Calculated properties

At the r²SCAN+rVV10 level, the (21-31) surface plane of Cs4SrBr6 in R-3c shows an E_surf of 0.25 J m⁻². According to r²SCAN, the (01-12) surface plane of BaPbHf2O6 in R3 has an E_surf of 1.09 J m⁻². At the r²SCAN level, the (221) surface plane of VCr in Pm-3m shows an E_surf of 2.83 J m⁻². At the r²SCAN level, the (100) surface plane of FeCo3 in Pm-3m shows an E_surf of 2.52 J m⁻². At the r²SCAN level, the (11-20) surface of Nb7Ru6B8 in P6/m (ending in Nb (out of NbB) over Nb, B (out of NbB) and Ru) shows an E_surf of 3.47 J m⁻². At the r²SCAN level, the (10-1) surface plane of Sr10As2S7 in P2_1/c shows an E_surf of 0.51 J m⁻². According to r²SCAN, the (221) surface plane of Pd13Al2 in P-1 has an E_surf of 1.49 J m⁻². According to r²SCAN, the (012) surface of Tb3Au5Zn6 in Immm has an E_surf of 1.16 J m⁻². According to EAM (force field), the (100) surface of TaWAu in P4/nmm (8.2 Å film) has an E_surf of 2.04 J m⁻². According to r²SCAN, the (103) surface of PrZn2Ga2 in I4/mmm has an E_surf of 1.12 J m⁻². According to r²SCAN, the (110) surface of MgIr2O6 in P42/mnm (ending in 2 O over O) has an E_surf of 1.31 J m⁻². At the r²SCAN+rVV10 level, the (210) surface plane of Sc2BiTe in Pbcm shows an E_surf of 0.92 J m⁻².